formula & symmetry & case & theory & result \\
\hline
tetragonal Pd₅AgSe & P4/mmm & - & r²SCAN & average 700–1350 nm optical absorption per particle volume for a small spherical nanoparticle in water 4.7 μm² per μm³; average 400–700 nm optical absorption per particle volume for a small spherical nanoparticle in water 17.8 μm² per μm³ \\
Sn3Sb2Te3 & P4/mmm & wavelength: 633, thickness: 10 & GGA-PBE & average 700–1350 nm optical absorption per particle volume for a small spherical nanoparticle in water 2.3 μm² per μm³; average interband ε2 from 800 to 2500 nm 98.7 \\
Li2PtSi & F-43m & - & r²SCAN & average 700–1350 nm optical absorption per particle volume for a small spherical nanoparticle in water 1.5 μm² per μm³; average 400–700 nm optical absorption per particle volume for a small spherical nanoparticle in water 50.2 μm² per μm³ \\
Mo2IrB2 & P4/mbm & wavelength: 633, thickness: 10 & GGA-PBEsol & average 700–1350 nm optical absorption per particle volume for a small spherical nanoparticle in water 3.5 μm² per μm³; average interband ε2 from 800 to 2500 nm 46.0 \\